First-principles data

Formula & Space group & Theory & Result & measured \\
\hline
Ti6O11 & C2/m & r2SCAN+U & mass density 3.75 g cm⁻³; DOS at the Fermi level 0.091 per eV per atom & - \\
BiAu2Cs5 & C2/m & DFT-PBE & mass density 4.00 g cm⁻³; E_hull (compound itself excluded from the hull) 19 meV/atom; cohesion energy 1.84 eV atom⁻¹ & - \\
Cr3MnLiS6 & C2 & DFT-r2SCAN & mass density 3.61 g cm⁻³; E_hull (compound itself excluded from the hull) 34 meV/atom; cohesion energy 4.14 eV atom⁻¹ & - \\
Au3CsO4 & C2/m & DFT-r2SCAN & mass density 7.27 g cm⁻³; E_hull (compound itself excluded from the hull) 36 meV/atom; cohesion energy 3.26 eV atom⁻¹ & - \\
InNb6Te & Pm-3 & DFT-r2SCAN & mass density 8.97 g cm⁻³; E_hull (compound itself excluded from the hull) -11 meV/atom; cohesion energy 5.59 eV atom⁻¹; DOS at the Fermi level 0.96 per eV per atom & - \\
HgZnVO5H & Pnma & r2SCAN+rVV10 & mass density 6.39 g cm⁻³; E_hull (compound itself excluded from the hull) -18 meV/atom; cohesion energy 4.35 eV atom⁻¹ & - \\
InSbS3 & Pnma & r2SCAN+rVV10 & mass density 4.67 g cm⁻³; E_hull (compound itself excluded from the hull) -11 meV/atom; cohesion energy 3.49 eV atom⁻¹ & - \\
1T-NbTe2 & - & vdW-DF3-opt2 & mass density 7.33 g cm⁻³; E_hull (compound itself excluded from the hull) 41 meV/atom; DOS at the Fermi level 0.73 per eV per atom & NbTe2 (C2/m): density = 7.6 g/cm³ \\